DFT results

* AcLaS4 in Cm: r²SCAN cell volume V 327.6 Å³, number of atoms in the cell 12
* Co2Rh3Pd in Cmcm: r²SCAN volume of the unit cell (Z = 4) 319.4 Å³
* BiNiIn in F4̄3m, #216: GGA-PBEsol conventional cell volume 255.2 Å³, number of atoms in the cell 12
* ZrBrCl in R3m: r2SCAN+rVV10 cell volume V (hexagonal axes, 9 atoms) 207.9 Å³
* SnIr₃Li₄C in P3, #143: r²SCAN unit-cell volume (9 atoms) 126.5 Å³
* In₂MgN₂ in R3̄m, #166: r2SCAN+rVV10 conventional cell volume (hexagonal axes, Z = 3) 216.0 Å³, volume per atom 14.40 Å³
* CSe₂ in Cmce, #64: rVV10 unit cell volume (Z = 4) 333.3 Å³
* NaLiMg2I6 in Cm: PET-MAD-S 1.6 (machine-learned potential) volume of the unit cell 744.0 Å³, number of atoms in the cell 20